DFT results

| Crystal | Space group | Theory | Volume [Å³/atom] |
|---|---|---|---|
| cubic ZrAg2Zn | F-43m | DFT-r2SCAN | 17.5 |
| rhombohedral Ir3Sn2Pb | R32 | r²SCAN+SOC | 20.0 |
| cubic LaFeAl3 | Pm-3m | DFT-PBEsol | 18.7 |
| monoclinic Na3Ag3CuF8 | C2/m | r²SCAN+U | 14.0 |